DFT results

trigonal Sr3Fe2SnO9 (No. 164); r2SCAN+U; formation enthalpy -2.31 eV/atom
rhombohedral Ca3Ag2Al7 (No. 166); HSE06 hybrid DFT (remark: doubtful: it includes the strain energy of another functional's geometry); formation enthalpy -0.32 eV/atom
YCr4C4 (I4/m); r2SCAN meta-GGA; formation enthalpy -0.18 eV/atom
orthorhombic BaSrSb2O4Cl2 (No. 38); r2SCAN+rVV10; formation enthalpy -2.38 eV/atom
orthorhombic CsGdZnTe3 (No. 63); BLYP; formation enthalpy -1.20 eV/atom
Pt4S5Se3 (Pm); r2SCAN+D3(BJ)-ATM+SOC; formation enthalpy -0.49 eV/atom
hexagonal MgTa2N3 (No. 193); r2SCANh; formation enthalpy -1.43 eV/atom
CoAuAl (F-43m); PET-OMat-S (machine-learned potential) (remark: not the ground state); formation enthalpy 0.10 eV/atom
cubic Y2ZnIn (No. 225); r2SCAN meta-GGA; formation enthalpy -0.52 eV/atom
orthorhombic La2Mn2O5 (No. 55); GGA-PBEsol; formation enthalpy -2.57 eV/atom
Zr2AlIn (Pmmm); LAK; formation enthalpy -0.40 eV/atom
rhombohedral Lu2CS (No. 166); r2SCAN-L; formation enthalpy -1.53 eV/atom
orthorhombic CaB2O4 (calcium metaborate) (No. 66); HSE06 hybrid DFT (remark: doubtful: it includes the strain energy of another functional's geometry); formation enthalpy -2.76 eV/atom; vs experiment: CaB2O4 (Pbcn): formation enthalpy -2031 kJ/mol (298 K)
orthorhombic Zr2CoNi (No. 38); r2SCAN meta-GGA; formation enthalpy -0.34 eV/atom
Ga2BAlN3As (Pm); SCAN (remark: doubtful: it includes the strain energy of another functional's geometry); formation enthalpy -0.64 eV/atom
RbAg2MnBr8 (P-1); r2SCAN+U+rVV10; formation enthalpy -0.78 eV/atom